First-principles data

SrCa₃Ge₂ (#26), La-on-Sr substitution
functional: HSE06
donor level (0/+) above Ev: 0.82 eV
donor level (0/+) below Ec: 0.00 eV

K₂MgCdSb₂ (#115)
functional: r2SCAN+rVV10
principal EFG component Vzz at the K site: 0.41 ×10²¹ V/m²
η of the EFG at K: 0.72
magnitude of the K quadrupole coupling constant: 0.597 MHz
highest NQR transition frequency for K: 0.324 MHz
principal EFG component Vzz at the Mg site: -0.194 ×10²¹ V/m²
η of the EFG at Mg: 0.00